First-principles data

crystal & space group & observed & method & result \\
\hline
orthorhombic magnesium molybdate (MgMoO4) & Cmcm & MgMoO4 (C2/m): static permittivity = 7.07 (ceramic, microwave frequency) & DFT-r2SCAN & low-frequency dielectric constant 7 \\
monoclinic BiLa4SbS2 & P2/m & - & r2SCAN+rVV10 & interband contribution to ε2 at 0.5 eV 19; interband contribution to ε2 at 0.75 eV 13; interband contribution to ε2 at 1 eV 5.7; interband contribution to ε2 at 1.25 eV 3.9; interband contribution to ε2 at 1.5 eV 5.1; interband contribution to ε2 at 2 eV 5.1 \\